In3GaN4 (P-4m2)
functional: LDA
unit cell volume: 111.6 Å³
number of atoms in the cell: 8
volume per atom: 13.95 Å³

MgTeO4 (P2/c, no. 13)
functional: r2SCANh
conventional cell volume: 130.7 Å³
number of atoms in the cell: 12
volume per atom: 10.89 Å³

TaNb4C4 (I4/m)
functional: r2SCAN+rVV10
unit cell volume (18 atoms): 219.8 Å³

NbMnC (I-4m2)
functional: PBEsol
unit cell volume: 144.3 Å³
number of atoms in the cell: 12